Calculated properties

Calculations on monoclinic In3TbPm2Se6 (C2/m) with r2SCAN+rVV10 shifted to the HSE06 gap yield a refractive index at 589 nm (along a) of 3.29, a refractive index at 589 nm (along b) of 3.29 and a refractive index at 589 nm (perpendicular to the ab plane) of 3.66. With r2SCAN+rVV10, we obtain for trigonal Ra2NH (P-3m1) a volume of 24.7 Å³ per atom. With r2SCAN, we obtain for rhombohedral Ge5S2Se2Te (R3m) a lowest optical phonon at the zone centre (negative if imaginary) of 36.33 cm⁻¹. Calculations on tetragonal InScAg2Te4 (I-42m) (temperature: 300, bands: hse06, carriers: holes, doping: 19) with AMSET without the carriers' screening of phonons (r2SCAN's bands fitted to HSE06's, with spin-orbit coupling) yield a Seebeck coefficient with 10¹⁹ holes per cm³ at 300 K by AMSET of 399 μV/K, a peak power factor with holes at 300 K by AMSET of 10.6 μW/(cm K²), a peak power factor with holes at 300 K by AMSET along the best axis of 14.5 μW/(cm K²), a ratio of the best axis's peak power factor with holes at 300 K by AMSET to the worst axis's at that doping of 5.2 and a peak figure of merit with holes at 300 K for an assumed lattice of 0.26.